{"formula": "tetragonal MgHgSe2 (magnesium mercury selenide)", "sg": "P-4m2", "xc": "PET-OMAD-S (machine-learned potential)", "mixing enthalpy with respect to F-43m MgSe and F-43m HgSe [meV/atom]": 10.50}